First-principles data

With r2SCAN meta-GGA, we obtain for La$_5$GeSi$_2$ in I4/mcm, no. 140 a shear modulus G of 28.3 GPa, an elastic modulus (E) of 72.2 GPa, a Poisson ratio of 0.27, a mass per unit volume of 5.99 g/cc, a modulus of hydrostatic compression of 51.4 GPa and a universal anisotropy index A^U of 0.28. With r2SCAN meta-GGA, we obtain for Y$_2$AgIn in P4/mmm, no. 123 a shear modulus G of 32.0 GPa, an elastic modulus (E) of 82.8 GPa, a Poisson ratio of 0.29, a mass per unit volume of 6.58 g/cc, a modulus of hydrostatic compression of 67.0 GPa and a universal anisotropy index A^U of 0.56. Calculations on Sr$_6$MgRu$_2$O$_{12}$ in C2/m, no. 12 with r2SCAN meta-GGA yield a shear modulus G of 71.6 GPa, an elastic modulus (E) of 180 GPa, a Poisson ratio of 0.26, a mass per unit volume of 5.43 g/cc, a modulus of hydrostatic compression of 124 GPa and a universal anisotropy index A^U of 0.04. With r2SCAN meta-GGA, we obtain for DyCdGa in P-62m a shear modulus G of 55 GPa and an elastic modulus (E) of 133 GPa. Calculations on EuMg$_2$Sb$_2$ in P$\bar{3}$m1, no. 164 with r2SCAN+rVV10 yield a shear modulus G of 30.8 GPa, an elastic modulus (E) of 74.9 GPa, a Poisson ratio of 0.21, a mass per unit volume of 5.07 g/cc, a modulus of hydrostatic compression of 43.5 GPa and a universal anisotropy index A^U of 0.25. With r2SCAN meta-GGA, we obtain for YAg$_4$Al$_2$ in I4/mmm, no. 139 a shear modulus G of 37 GPa and an elastic modulus (E) of 98 GPa. Calculations on Sr$_2$Pd$_4$InSn in P$\bar{3}$m1, no. 164 with r2SCAN meta-GGA yield a shear modulus G of 26.0 GPa, an elastic modulus (E) of 67.2 GPa, a Poisson ratio of 0.29, a mass per unit volume of 7.24 g/cc, a modulus of hydrostatic compression of 47.9 GPa and a universal anisotropy index A^U of 1.2. Calculations on MgP4 in P41212 with r2SCAN meta-GGA yield a shear modulus G of 41.6 GPa, an elastic modulus (E) of 102 GPa, a Poisson ratio of 0.23, a mass per unit volume of 2.50 g/cc, a modulus of hydrostatic compression of 63.1 GPa and a universal anisotropy index A^U of 0.17. In experiments on MgP4 (CdP4 type, P21/c), the density is 2.56 g/cm³ (powder, directly measured density). Calculations on Na2In2GeS6 in Cc with r2SCAN meta-GGA yield a shear modulus G of 11 GPa and an elastic modulus (E) of 28 GPa. Calculations on Ta3Ru5 in Cmmm with r2SCAN meta-GGA yield a shear modulus G of 119 GPa and an elastic modulus (E) of 313 GPa. Calculations on YbNi$_2$P$_2$ in I4/mmm, no. 139 with r2SCAN meta-GGA yield a shear modulus G of 83.7 GPa, an elastic modulus (E) of 210 GPa, a Poisson ratio of 0.26, a mass per unit volume of 8.54 g/cc, a modulus of hydrostatic compression of 143 GPa and a universal anisotropy index A^U of 0.28. Calculations on NbNiP$_8$ in P$\bar{3}$1c, no. 163 with r2SCAN meta-GGA yield a shear modulus G of 97.9 GPa, an elastic modulus (E) of 233 GPa, a Poisson ratio of 0.19, a mass per unit volume of 4.33 g/cc, a modulus of hydrostatic compression of 126 GPa and a universal anisotropy index A^U of 0.13. Calculations on Y$_3$Ni$_4$Al$_2$ in C2/m, no. 12 with r2SCAN meta-GGA yield a shear modulus G of 37.0 GPa, an elastic modulus (E) of 98.9 GPa, a Poisson ratio of 0.34, a mass per unit volume of 5.72 g/cc, a modulus of hydrostatic compression of 99.6 GPa and a universal anisotropy index A^U of 0.63. With r2SCAN meta-GGA, we obtain for Ca$_2$Ni$_3$RhSn$_4$ in P$\bar{4}$m2, no. 115 a shear modulus G of 29.1 GPa, an elastic modulus (E) of 78.8 GPa, a Poisson ratio of 0.36, a mass per unit volume of 6.93 g/cc, a modulus of hydrostatic compression of 89.8 GPa and a universal anisotropy index A^U of 0.38. Calculations on matlockite lead fluorochloride with r2SCAN meta-GGA yield a shear modulus G of 21.0 GPa, an elastic modulus (E) of 55.9 GPa, a Poisson ratio of 0.33, a mass per unit volume of 7.09 g/cc, a modulus of hydrostatic compression of 53.6 GPa and a universal anisotropy index A^U of 0.34. In experiments on it, the density is 7.05 g/cm³ (matlockite). With r2SCAN meta-GGA, we obtain for Ag$_2$AuF in P4/mmm, no. 123 a shear modulus G of 12.5 GPa, an elastic modulus (E) of 36.2 GPa, a Poisson ratio of 0.45, a mass per unit volume of 11.7 g/cc, a modulus of hydrostatic compression of 115 GPa and a universal anisotropy index A^U of 7.8. With r2SCAN+rVV10, we obtain for KYS2 in R-3m a shear modulus G of 32.2 GPa, an elastic modulus (E) of 79.4 GPa, a Poisson ratio of 0.23, a mass per unit volume of 3.13 g/cc, a modulus of hydrostatic compression of 49.1 GPa and a universal anisotropy index A^U of 0.50. With r2SCAN meta-GGA, we obtain for Cs$_2$TlZn$_3$F$_{12}$ in R$\bar{3}$m, no. 166 a shear modulus G of 25.0 GPa, an elastic modulus (E) of 64.3 GPa, a Poisson ratio of 0.29, a mass per unit volume of 5.05 g/cc, a modulus of hydrostatic compression of 49.2 GPa and a universal anisotropy index A^U of 0.17. Calculations on Ti9Mo3Al4 in P4/mmm with r2SCAN meta-GGA yield a shear modulus G of 61.4 GPa and an elastic modulus (E) of 161 GPa. With r2SCAN+U, we obtain for Cu$_2$Co$_3$O$_8$ in P$\bar{1}$, no. 2 a shear modulus G of 110 GPa, an elastic modulus (E) of 281 GPa, a Poisson ratio of 0.27, a mass per unit volume of 6.12 g/cc, a modulus of hydrostatic compression of 204 GPa and a universal anisotropy index A^U of 0.18. With r2SCAN meta-GGA, we obtain for CaY$_2$Cu$_6$ in P6/mmm, no. 191 a shear modulus G of 18.5 GPa, an elastic modulus (E) of 51.4 GPa, a Poisson ratio of 0.39, a mass per unit volume of 5.97 g/cc, a modulus of hydrostatic compression of 73.3 GPa and a universal anisotropy index A^U of 0.37. With r2SCAN+rVV10, we obtain for C$_{13}$H$_{11}$Cl$_2$NO$_2$S in P$\bar{1}$, no. 2 a shear modulus G of 5.4 GPa, an elastic modulus (E) of 14.2 GPa, a Poisson ratio of 0.30, a mass per unit volume of 1.65 g/cc, a modulus of hydrostatic compression of 11.5 GPa and a universal anisotropy index A^U of 2.6. Calculations on MnIr$_8$ in I4/mmm, no. 139 with r2SCAN meta-GGA yield a shear modulus G of 211 GPa and an elastic modulus (E) of 522 GPa. Calculations on InVF$_6$ in R$\bar{3}$, no. 148 with r2SCAN+U yield a shear modulus G of 28.6 GPa, an elastic modulus (E) of 62.2 GPa, a Poisson ratio of 0.09, a mass per unit volume of 4.28 g/cc, a modulus of hydrostatic compression of 20.0 GPa and a universal anisotropy index A^U of 4.5.